DFT results

| crystal | symmetry | theory | result |
|---|---|---|---|
| Cd3Hg2Se4Te | Imm2, orthorhombic | Stillinger-Weber (force field) | cell volume (20 atoms) 579.6 Å³ |
| cristobalite-type BAsO4 | - | HSE06 | conventional cell volume 139.6 Å³; number of atoms in the cell 12 |
| MgPNS2 | P41, tetragonal | r2SCAN+rVV10 | volume of the unit cell 460.8 Å³; number of formula units Z 4; volume per atom 23.04 Å³ |
| Zn3Ag | P63/mmc, hexagonal | r²SCAN | volume of the unit cell (8 atoms) 118.2 Å³ |
| AuGaTe2 | I-42d | HSE06 | unit cell volume (16 atoms) 479.1 Å³; volume per atom 29.95 Å³ |
| CdNa2Cl4 | I-42d, tetragonal | r2SCAN+rVV10 | unit-cell volume (28 atoms) 681.8 Å³ |
| In3PSb2 | I4/mmm, tetragonal | PBE | unit-cell volume (12 atoms) 319.1 Å³; volume per atom 26.59 Å³ |
| Mg2Bi4NaO4F9 | Cc, monoclinic | HSE06 | volume of the conventional unit cell 1073 Å³; number of atoms in the cell 80 |
| In3AlN4 | P-43m | MACE-MPA-0 (machine-learned potential) | cell volume 116.0 Å³; number of formula units Z 1 |
| Mo2Co2PtNi | P4/mmm | HSE06 | unit-cell volume (6 atoms) 76.98 Å³ |
| Er4PSe3 | Cmmm, orthorhombic | r²SCAN | unit cell volume 363.7 Å³; number of atoms in the cell 16; volume per atom 22.73 Å³ |
| Sc2MoS | R-3m | HSE06 | conventional cell volume (hexagonal axes) 224.3 Å³; number of formula units Z 3; volume per atom 18.69 Å³ |